At the DFT-HSE06 level, monoclinic Ca2MgPoO6 in P21/c shows a theoretical band gap of 3.29 eV.
According to DFT-r2SCAN, monoclinic La6NiAu2 in P21/c has a magnetisation of 0.013 T and a spin polarisation at Fermi level of 3 %.
At the DFT-r2SCAN level, GaHfSbO6 in P42nm shows a mean longitudinal polar phonon of 75 meV.
According to DFT-r2SCAN, hexagonal Rh2Bi3 in P63/mmc has a theoretical band gap of 0.00 eV.
According to DFT-r2SCAN, tetragonal MgAgZnAl2 in I4mm has a unscreened plasma energy of free electrons of 7.16 eV, a least unscreened plasma energy over polarisations of 5.84 eV, a lowest plasmon of 12.43 eV, a plasmonic quality −ε1/ε2 at 633 nm of 0.05, a sunlight absorbed by an opaque piece of 26 % and a daylight through a 10 nm film of 13 %.
At the DFT-HSE06 level, orthorhombic Sr2Au3CuGa4 in C222 shows a density of states within about 0.4 eV of the Fermi level of 0.394 states/eV per atom.
According to DFT-r2SCAN, monoclinic Na3Al(HPO4)(PO4)(OH) in C2/m has a theoretical least direct gap of 5.31 eV.
At the DFT-r2SCAN level, monoclinic SrCa4P8 in C2/m shows a gap slope with pressure of -28.8 meV/GPa, a theoretical gap slope with log volume of 1.57 eV, a theoretical least direct gap slope with log volume of 1.64 eV and a hydrostatic bulk modulus of 54.4 GPa.
At the DFT-HSE06 level, AcCoF6 in C2/m shows a theoretical least direct gap of 4.26 eV and a theoretical band gap with spin-orbit coupling of 4.21 eV.
At the PET-OMat-S (machine-learned potential) level, tetragonal Zr4GaB in P4/mcc (at 5 GPa) shows a volume of 17.7 Å³ per atom.
According to DFT-r2SCAN, rhombohedral GePb8C in R3m has a lowest optical phonon at the zone centre (negative if imaginary) of 12.81 cm⁻¹.
According to r2SCAN+rVV10, Cs2TlSb2Cl9 in P-3m1 has a volume of 31.2 Å³ per atom.